According to HSE06 with spin–orbit coupling, mobile holes (h⁺) in Ce1 Cs1 Cu1 S3 (#63) has a thermoelectric power at room temperature and a carrier density of 1e+18 cm⁻³ of 581 uV/K, a thermoelectric power at room temperature and a carrier density of 1e+19 cm⁻³ of 384 uV/K, a thermoelectric power at room temperature and a carrier density of 1e+20 cm⁻³ of 193 uV/K and a thermoelectric power at room temperature and a carrier density of 1e+21 cm⁻³ of 76 uV/K.

According to r²SCAN with spin–orbit coupling, holes in Al4As2O9 (Pbam) has a thermoelectric power at room temperature and a carrier density of 1e+18 cm⁻³ of 739 uV/K, a thermoelectric power at room temperature and a carrier density of 1e+19 cm⁻³ of 540 uV/K, a thermoelectric power at room temperature and a carrier density of 1e+20 cm⁻³ of 343 uV/K and a thermoelectric power at room temperature and a carrier density of 1e+21 cm⁻³ of 155 uV/K.

At the HSE06 with spin–orbit coupling level, mobile holes (h⁺) in H7 K2 O9 P3 (#2) (remark: The holes are so heavy that they may hop rather than move in bands, which the calculation assumes) shows a thermoelectric power at room temperature and a carrier density of 1e+18 cm⁻³ of 727 uV/K, a thermoelectric power at room temperature and a carrier density of 1e+19 cm⁻³ of 529 uV/K, a thermoelectric power at room temperature and a carrier density of 1e+20 cm⁻³ of 330 uV/K and a thermoelectric power at room temperature and a carrier density of 1e+21 cm⁻³ of 131 uV/K.

At the HSE06 with spin–orbit coupling level, mobile holes (h⁺) in La1 P1 Pd1 (#194) shows a thermoelectric power at room temperature and a carrier density of 1e+18 cm⁻³ of -7 uV/K, a thermoelectric power at room temperature and a carrier density of 1e+19 cm⁻³ of -7 uV/K, a thermoelectric power at room temperature and a carrier density of 1e+20 cm⁻³ of -6 uV/K and a thermoelectric power at room temperature and a carrier density of 1e+21 cm⁻³ of 13 uV/K.